DFT results

According to DFT (r2SCAN), an YSi contact to F-terminated diamond(110) has an interface energy of -9.72 J/m2.
According to DFT (r2SCAN), a Ti₄P₃ contact to GaAs(110) has an interface energy of 1.03 J/m2.